We ran r²SCAN on orthorhombic Al₃Sr₃Zn₈ (Immm, no. 71) and found that its interband contribution to ε2 at 0.5 eV is 84, its interband contribution to ε2 at 0.75 eV is 65, its interband contribution to ε2 at 1 eV is 62, its interband contribution to ε2 at 1.25 eV is 36, its interband contribution to ε2 at 1.5 eV is 32 and its interband contribution to ε2 at 2 eV is 22.
We ran r2SCAN+rVV10 on trigonal Ba₂S₃Y (P3̄m1, no. 164) and found that its interband contribution to ε2 at 0.5 eV is 36, its interband contribution to ε2 at 0.75 eV is 8.4, its interband contribution to ε2 at 1 eV is 2.8, its interband contribution to ε2 at 1.25 eV is 1.5, its interband contribution to ε2 at 1.5 eV is 0.94 and its interband contribution to ε2 at 2 eV is 0.39.
We ran r2SCAN+rVV10 on rhombohedral P₃SeTe₄Y₈ (R3̄m, no. 166) and found that its interband contribution to ε2 at 0.5 eV is 25, its interband contribution to ε2 at 0.75 eV is 12, its interband contribution to ε2 at 1 eV is 6.1, its interband contribution to ε2 at 1.25 eV is 3.5, its interband contribution to ε2 at 1.5 eV is 4.9 and its interband contribution to ε2 at 2 eV is 5.8.
When hexagonal In₃La₃Pt₂Zn (P6̄2m, no. 189) is calculated with r²SCAN, the interband contribution to ε2 at 0.5 eV is 51, the interband contribution to ε2 at 0.75 eV is 47, the interband contribution to ε2 at 1 eV is 40, the interband contribution to ε2 at 1.25 eV is 35, the interband contribution to ε2 at 1.5 eV is 36 and the interband contribution to ε2 at 2 eV is 18.
We ran r²SCAN on Pd12AuSn3 (P4/mmm) and found that its interband contribution to ε2 at 3 eV is 11 and its interband contribution to ε2 at 5 eV is 5.6.
We ran r²SCAN on YMg2Pt9 (P4/mmm) and found that its interband contribution to ε2 at 0.5 eV is 85, its interband contribution to ε2 at 0.75 eV is 41, its interband contribution to ε2 at 1 eV is 33, its interband contribution to ε2 at 1.25 eV is 27, its interband contribution to ε2 at 1.5 eV is 23 and its interband contribution to ε2 at 2 eV is 23.
When Ca2Ag7Zn (P-4m2) is calculated with r²SCAN, the interband contribution to ε2 at 0.5 eV is 77, the interband contribution to ε2 at 0.75 eV is 41, the interband contribution to ε2 at 1 eV is 28, the interband contribution to ε2 at 1.25 eV is 18, the interband contribution to ε2 at 1.5 eV is 14 and the interband contribution to ε2 at 2 eV is 7.7.
We ran r²SCAN on Ni7Ga (Fm-3m) and found that its interband contribution to ε2 at 3 eV is 11 and its interband contribution to ε2 at 5 eV is 6.7.
When tetragonal As₃AuLa₂Pd₄ (P4̄m2, no. 115) is calculated with r²SCAN, the interband contribution to ε2 at 0.5 eV is 71, the interband contribution to ε2 at 0.75 eV is 29, the interband contribution to ε2 at 1 eV is 21, the interband contribution to ε2 at 1.25 eV is 20, the interband contribution to ε2 at 1.5 eV is 18 and the interband contribution to ε2 at 2 eV is 13.
We ran r²SCAN on cubic AlIrRuV (F4̄3m, no. 216) and found that its interband contribution to ε2 at 3 eV is 26 and its interband contribution to ε2 at 5 eV is 10.
When orthorhombic LaRuSn (Pnma, no. 62) is calculated with r²SCAN, the interband contribution to ε2 at 0.5 eV is 36, the interband contribution to ε2 at 0.75 eV is 25, the interband contribution to ε2 at 1 eV is 23, the interband contribution to ε2 at 1.25 eV is 26, the interband contribution to ε2 at 1.5 eV is 25 and the interband contribution to ε2 at 2 eV is 18.
When rhombohedral AlTa₂V₃ (R3̄m, no. 166) is calculated with r²SCAN, the interband contribution to ε2 at 0.5 eV is 125, the interband contribution to ε2 at 0.75 eV is 67, the interband contribution to ε2 at 1 eV is 41, the interband contribution to ε2 at 1.25 eV is 32, the interband contribution to ε2 at 1.5 eV is 29 and the interband contribution to ε2 at 2 eV is 27.
We ran r²SCAN on SrRhSn5 (P4/mmm) and found that its interband contribution to ε2 at 3 eV is 13 and its interband contribution to ε2 at 5 eV is 5.4.
We ran r²SCAN on orthorhombic CuPdSe₂ (Pmna, no. 53) and found that its interband contribution to ε2 at 3 eV is 7.4 and its interband contribution to ε2 at 5 eV is 6.3.
We ran r²SCAN on tetragonal tungsten digermanide (I4/mmm, no. 139) and found that its interband contribution to ε2 at 3 eV is 42 and its interband contribution to ε2 at 5 eV is 16.
When tetragonal BiCaMg₂N (P4/mmm, no. 123) is calculated with r²SCAN, the interband contribution to ε2 at 0.5 eV is 5.1, the interband contribution to ε2 at 0.75 eV is 5.6, the interband contribution to ε2 at 1 eV is 5.3, the interband contribution to ε2 at 1.25 eV is 5.3, the interband contribution to ε2 at 1.5 eV is 5.6 and the interband contribution to ε2 at 2 eV is 5.9.
We ran r2SCAN+rVV10 on cubic Cl₆KRe (F4̄3m, no. 216) and found that its interband contribution to ε2 at 3 eV is 4.7 and its interband contribution to ε2 at 5 eV is 0.84.
We ran r²SCAN on Ti6BiN (R-3m) and found that its interband contribution to ε2 at 3 eV is 11 and its interband contribution to ε2 at 5 eV is 8.6.
When orthorhombic AgAu₃Sn₂ (Cmcm, no. 63) is calculated with r²SCAN, the interband contribution to ε2 at 3 eV is 8.3 and the interband contribution to ε2 at 5 eV is 4.1.
When Nb3V8In (P3m1) is calculated with r²SCAN, the interband contribution to ε2 at 3 eV is 21 and the interband contribution to ε2 at 5 eV is 12.
We ran r²SCAN on tetragonal Ag₃Ba₂Ga₄Sn (P4̄m2, no. 115) and found that its interband contribution to ε2 at 0.5 eV is 72, its interband contribution to ε2 at 0.75 eV is 62, its interband contribution to ε2 at 1 eV is 30, its interband contribution to ε2 at 1.25 eV is 18, its interband contribution to ε2 at 1.5 eV is 18 and its interband contribution to ε2 at 2 eV is 17.
We ran r²SCAN on rhombohedral Pr₃Pt₄ (R3̄, no. 148) and found that its interband contribution to ε2 at 0.5 eV is 63, its interband contribution to ε2 at 0.75 eV is 36, its interband contribution to ε2 at 1 eV is 32, its interband contribution to ε2 at 1.25 eV is 29, its interband contribution to ε2 at 1.5 eV is 23 and its interband contribution to ε2 at 2 eV is 22.
We ran r²SCAN on La4InN (Cmcm) and found that its interband contribution to ε2 at 3 eV is 8.7 and its interband contribution to ε2 at 5 eV is 6.7.
We ran r²SCAN on Ca2LaSnN (P4/mmm) and found that its interband contribution to ε2 at 0.5 eV is 12, its interband contribution to ε2 at 0.75 eV is 10, its interband contribution to ε2 at 1 eV is 8.9, its interband contribution to ε2 at 1.25 eV is 8.2, its interband contribution to ε2 at 1.5 eV is 7.8 and its interband contribution to ε2 at 2 eV is 8.6.
We ran r²SCAN on orthorhombic CaGaPtSr (Amm2, no. 38) and found that its interband contribution to ε2 at 3 eV is 7.0 and its interband contribution to ε2 at 5 eV is 4.5.
We ran r2SCAN+U on tetragonal F₆KPu₂ (I4/mmm, no. 139) and found that its interband contribution to ε2 at 0.5 eV is 0.00, its interband contribution to ε2 at 0.75 eV is 0.00, its interband contribution to ε2 at 1 eV is 0.15, its interband contribution to ε2 at 1.25 eV is 0.30, its interband contribution to ε2 at 1.5 eV is 0.58 and its interband contribution to ε2 at 2 eV is 0.24.
We ran r²SCAN on YIrAl11 (C2/m) and found that its interband contribution to ε2 at 3 eV is 17 and its interband contribution to ε2 at 5 eV is 6.1.
When NiPt3Ge2 (Ibam) is calculated with r²SCAN, the interband contribution to ε2 at 0.5 eV is 50, the interband contribution to ε2 at 0.75 eV is 40, the interband contribution to ε2 at 1 eV is 38, the interband contribution to ε2 at 1.25 eV is 38, the interband contribution to ε2 at 1.5 eV is 34 and the interband contribution to ε2 at 2 eV is 20.
We ran r²SCAN on monoclinic Al₂Ga₄La₃ (C2/m, no. 12) and found that its interband contribution to ε2 at 3 eV is 14 and its interband contribution to ε2 at 5 eV is 9.2.
We ran r²SCAN on hexagonal Ba₅Ga₅Si (P6̄m2, no. 187) and found that its interband contribution to ε2 at 0.5 eV is 8.4, its interband contribution to ε2 at 0.75 eV is 16, its interband contribution to ε2 at 1 eV is 20, its interband contribution to ε2 at 1.25 eV is 28, its interband contribution to ε2 at 1.5 eV is 20 and its interband contribution to ε2 at 2 eV is 20.
We ran r2SCAN+rVV10 on rhombohedral P₃SbTe₄Y₈ (R3̄m, no. 166) and found that its interband contribution to ε2 at 3 eV is 7.1 and its interband contribution to ε2 at 5 eV is 9.4.
When hexagonal Ag₃Al₂La (P6/mmm, no. 191) is calculated with r²SCAN, the interband contribution to ε2 at 0.5 eV is 96, the interband contribution to ε2 at 0.75 eV is 34, the interband contribution to ε2 at 1 eV is 26, the interband contribution to ε2 at 1.25 eV is 18, the interband contribution to ε2 at 1.5 eV is 18 and the interband contribution to ε2 at 2 eV is 17.